First-principles data

| crystal | space group | functional | result |
|---|---|---|---|
| TiMo | Pm-3m | PBEsol | volume of the unit cell 30.55 Å³; number of atoms in the cell 2 |
| Ge₂PbSi | P3m1, #156 | r2SCAN | volume of the unit cell 209.8 Å³; number of atoms in the cell 8 |
| scandium(III) iodide | P6₃/mcm, #193 | r²SCAN+rVV10 | volume of the unit cell (8 atoms) 313.4 Å³ |
| NaO₄RbS | I-4, #82 | r²SCAN+rVV10 | volume of the unit cell 236.0 Å³; number of formula units Z 2 |
| niobium gallium carbide MAX phase | P6₃/mmc, #194 | PBEsol | volume of the unit cell (Z = 2) 113.4 Å³; volume per atom 14.17 Å³ |
| Cl₇In₂Mn₂Tl | C2/m, #12 | r²SCAN+U+rVV10 | volume of the unit cell 637.4 Å³; number of formula units Z 2 |
| GeO₅V₂ | C2/c, #15 | r2SCAN | volume of the unit cell (32 atoms) 322.9 Å³ |
| Cu₂O₃Si | Cmc2₁, #36 | r2SCAN | volume of the unit cell (24 atoms) 322.6 Å³ |
| CSi₅ | P-6m2, #187 | GFN1-xTB (tight binding) | volume of the unit cell 219.1 Å³; number of atoms in the cell 12 |
| CsCo2Bi2 | I4/mmm | r2SCAN | volume of the unit cell 268.6 Å³; number of atoms in the cell 10; volume per atom 26.86 Å³ |
| rock-salt sodium fluoride | Fm-3m, #225 | rev-vdW-DF2 | volume of the unit cell 102.0 Å³; number of atoms in the cell 8; volume per atom 12.75 Å³ |
| chopinite tribasic magnesium phosphate | - | r2SCAN | volume of the unit cell 285.0 Å³; number of formula units Z 2; volume per atom 10.96 Å³ |